First-principles data

Zr6MnTe2 in P-62m
functional: revPBE
total magnetic moment: 1.58 μB per formula unit

GaSCl in Pnnm
functional: r²SCAN+D4
total magnetic moment: 0.00 μB per formula unit

BiTeF in P6_3mc
functional: r²SCAN+D4
total magnetic moment: 0.00 μB per formula unit

ZrSnTe4 in Cmc2_1
functional: r²SCAN+rVV10
total magnetic moment: 0.00 μB per formula unit

K5CuSb2 in R-3m
functional: DFT (PBE)
total magnetic moment: 0.00 μB per formula unit

Lu15IrO24 in C2
functional: r2SCAN meta-GGA
total magnetic moment: 0.00 μB per formula unit

Cu3Zn2Ga in P3m1
functional: r2SCAN meta-GGA
total magnetic moment: 0.00 μB per formula unit

Y2B4C in Pbam
functional: r2SCAN meta-GGA
total magnetic moment: 0.00 μB per formula unit

MnFeO2 in Pnma
functional: r²SCAN+U
total magnetic moment: 0.00 μB per formula unit

Li5B6C6 in P-31m
functional: DFT (PBE)
total magnetic moment: 0.00 μB per formula unit

Sr2PbO4 (strontium orthoplumbate) in Pbam
functional: r2SCAN meta-GGA
total magnetic moment: 0.00 μB per formula unit

LiSrBiMoO6 in P2_1/m
functional: r2SCAN meta-GGA
total magnetic moment: 0.00 μB per formula unit